Q: What does PET-MAD-S 1.6+D3(BJ) (machine-learned potential) give for Bi2CdS4 [R-3m]?
A: The E_f is -0.60 eV per atom.

Task: estimate the r2SCAN+rVV10 result for Nb2NiS4Se2 [C2/m] (at 300 K).
Answer: lattice thermal conductivity κ_L of an individual 100 nm crystallite along the a axis 1.1 W m-1 K-1, single-grain lattice thermal conductivity κ_l (b axis, 100 nm grain) 17 W m-1 K-1 and c-axis κ_ph within one 100 nm crystallite 5.7 W m-1 K-1

Q: What does r2SCAN give for Mn4Pd3Rh [Pmmm]?
A: The compression modulus is 147 GPa.

Q: What does r2SCAN give for CdMgO2(01-12) surface [R-3m] (terminated by O over MgCd)?
A: The γ_surf is 1.91 J m-2.

Q: What does r2SCAN+rVV10 give for Br5CaCsK2 [Immm]?
A: The m_e* along c is 0.39 m_e, the effective electron mass in the a direction is 0.40 m_e and the b-axis electron effective mass is 0.44 m_e.

Q: What does r2SCAN give for AuMgPtTa [P4mm] (3 + 3 superlattice)?
A: The density is 14.95 g cm⁻³, the mean nearest-neighbour (NN) spacing is 2.828 Å, the lattice constant a is 2.905 Å, the cell length c is 23.57 Å, the average distance d_avg from Pt to the 12 nearest atoms is 2.834 Å and the average distance d_avg from Au to the 12 nearest atoms is 2.894 Å.

Q: What does HSE06+BSE give for As2O7Sn [P63/m]?
A: The electron–hole binding energy of the lowest direct excitonic state is 0.680 eV and the refractive index at 589 nm including excitonic effects is 1.802.

Q: What does HSE06 give for F3MoNa3O3 [R3]?
A: The optical permittivity ε_opt is 2.38, the real part of the refractive index is 1.54, the birefringence δ is 0.093, the reflectance in the transparent region below the gap is 0.046 and the electronic part of the polarisability (α_el) is 9.88 Å³ per formula unit.